PtPd2Zr (Cmcm, #63) was studied in r2SCAN, where its ΔH_f equals -0.95 eV atom⁻¹.
In2Ba3Sb4 (C2/m, #12) was studied in AM05 (remark: doubtful: it includes the strain energy of another functional's geometry), where its ΔH_f equals -0.78 eV atom⁻¹.
Ag2Ga13 (R-3m) was studied in r2SCAN, where its ΔH_f equals 0.11 eV atom⁻¹.
Cr2IrAl2B2 (Cmmm) was studied in r2SCAN, where its ΔH_f equals -0.60 eV atom⁻¹.
Within r2SCAN, ScCo4Ge2 (P42/mnm) is found to have a ΔH_f of -0.29 eV atom⁻¹.
C15H15NO2 (P-1) was studied in r2SCAN+rVV10, where its ΔH_f equals -0.16 eV atom⁻¹.
Within r2SCAN+rVV10, SnHf2 (Pnma, #62) is found to have a ΔH_f of -0.40 eV atom⁻¹.
Within r2SCAN, In8CoY2 (P4/mmm, #123) is found to have a ΔH_f of -0.39 eV atom⁻¹.
AgCs2F6 (I4/mmm, #139) was studied in r2SCAN, where its ΔH_f equals -2.03 eV atom⁻¹.
Within r2SCAN, Zn2PtTi (F-43m, #216) is found to have a ΔH_f of -0.60 eV atom⁻¹.
NbAl2 (Cmcm) was studied in r2SCAN, where its ΔH_f equals -0.38 eV atom⁻¹.
Within r2SCAN, Ag2TiHf (P4mm, #99) is found to have a ΔH_f of -0.07 eV atom⁻¹.
CoZr2Ge (P2_1/m, #11) was studied in r2SCAN+rVV10, where its ΔH_f equals -0.61 eV atom⁻¹.
KAsO2 (Pbcm) was studied in r2SCAN, where its ΔH_f equals -1.67 eV atom⁻¹.
Within r2SCAN, Cu3OF5 (P-1, #2) is found to have a ΔH_f of -1.54 eV atom⁻¹.
MnMoSb (F-43m, #216) was studied in r2SCAN, where its ΔH_f equals 0.13 eV atom⁻¹.
SnSc4Mg2Si3 (Amm2, #38) was studied in r2SCAN, where its ΔH_f equals -0.65 eV atom⁻¹.
Within r2SCAN+rVV10, Bi4Te3Se3 (Cm, #8) is found to have a ΔH_f of -0.37 eV atom⁻¹.
GdAg2 (I4/mmm) was studied in PBEsol, where its ΔH_f equals -0.29 eV atom⁻¹.
CoSnS (Pmn21) was studied in r2SCAN, where its ΔH_f equals -0.31 eV atom⁻¹.
Within optPBE-vdW, Cu2Sr (Fd-3m, #227) is found to have a ΔH_f of -0.02 eV atom⁻¹.
Within r2SCAN+U, Cr2BaO4 (Pmmn, #59) is found to have a ΔH_f of -2.61 eV atom⁻¹.
BaCu3V2O10H2 (P-1, #2) was studied in r2SCAN+U, where its ΔH_f equals -1.84 eV atom⁻¹.
Within r2SCAN, EuCa2SbO6 (Pc, #7) is found to have a ΔH_f of -2.75 eV atom⁻¹.
PbMgGeS4 (I-4) was studied in r2SCAN, where its ΔH_f equals -0.81 eV atom⁻¹.
Within r2SCAN+U, Sn2CeNaCl8 (P-1, #2) is found to have a ΔH_f of -1.77 eV atom⁻¹.
Within PBEsol, MoTaSi2 (R-3m, #166) is found to have a ΔH_f of 0.08 eV atom⁻¹.
Within HSE06, FeRuSrO6 (P-31m, #162) (remark: not the ground state; doubtful: it includes the strain energy of another functional's geometry) is found to have a ΔH_f of -1.34 eV atom⁻¹.
Within r2SCAN, TiCoCuAl (Pmmm) is found to have a ΔH_f of -0.29 eV atom⁻¹.
Within BEEF-vdW, CuLa4Mg (P4/mmm, #123) is found to have a ΔH_f of -0.08 eV atom⁻¹.
Within r2SCAN+rVV10, KNiUSe3 (Cmcm) is found to have a ΔH_f of -1.26 eV atom⁻¹.
Ga3Mn4Ti2C3 (C2/c, #15) was studied in r2SCAN, where its ΔH_f equals -0.39 eV atom⁻¹.